Computed values

orthorhombic AgK3Rb2O2Te (space group Pmm2)
functional: r²SCAN
longest distance from K to its first shell of neighbours: 2.776 Å